Simulation summary

Q: What does HSE06 give for MnSO4 (Pmn21, orthorhombic)?
A: The band gap by HSE06 is 6.11 eV.

Q: What does PBE+U give for BaLaVO4 (I4mm, tetragonal)?
A: The largest spin moment on one atom is 1.830 μB.